{"compound": "Nb2Co", "space_group": "I4/mcm", "system": "ε_biax = +3% in the (110) plane, all other strains zero", "method": "DFT-r2SCAN", "minimum optical phonon frequency ω_min at the Γ point (imaginary modes negative) [cm^-1]": 114.8}